formula  space group  functional  result
3R-MoSSe  R3m  PET-MAD-S 1.6+D3(BJ) (machine-learned potential)  conventional cell volume (hexagonal axes, Z = 3) 172.2 Å³
SrFe2Bi2  I4/mmm  SevenNet-0 (machine-learned potential)  conventional cell volume (Z = 2) 240.7 Å³
Ba2ZrSeS3  Immm  r2SCAN+rVV10  conventional cell volume (Z = 2) 403.9 Å³
monoclinic CaGa2O5Pb  Cm  DFT-PBEsol  conventional cell volume 462.0 Å³; number of formula units Z 4
K2NiF4-type Ba2S4Zr  -  revPBE+D3  conventional cell volume (Z = 2) 381.1 Å³
orthorhombic CoFeMnSn2  Pbcm  DFT-PBE  conventional cell volume 327.8 Å³; number of atoms in the cell 20; volume per atom 16.39 Å³
orthorhombic ordered Co2Sn0.5Ge0.5  Pmc2_1  DFT-PBEsol  conventional cell volume (12 atoms) 146.3 Å³
tetragonal HfN2U  P4/mmm  DFT-PBEsol  conventional cell volume (4 atoms) 50.45 Å³; volume per atom 12.61 Å³